We ran GW (G₀W₀@r2SCAN) on La₃Si₆N₁₁ (P4bm) and found that its quasiparticle weight at valence top is 0.78 and its quasiparticle weight at conduction bottom is 0.81.
When barium hexafluorotitanate (R-3m) is calculated with GW (G₀W₀@r2SCAN), the quasiparticle weight at valence top is 0.77 and the quasiparticle weight at conduction bottom is 0.77.
We ran GW (G₀W₀@r2SCAN) on AgInW2O8 (P2/c) and found that its quasiparticle weight at valence top is 0.73 and its quasiparticle weight at conduction bottom is 0.78.
When Ag₂ZnSnTeS₃ (Cm) is calculated with GW (G₀W₀@r2SCAN), the quasiparticle weight at valence top is 0.73 and the quasiparticle weight at conduction bottom is 0.76.
When LaCuZnP2 (P3m1) is calculated with GW (G₀W₀@HSE06), the quasiparticle weight at valence top is 0.76 and the quasiparticle weight at conduction bottom is 0.78.
When CuNi₃O₄ (Cmmm) is calculated with GW (G₀W₀@HSE06), the quasiparticle weight at valence top is 0.77 and the quasiparticle weight at conduction bottom is 0.73.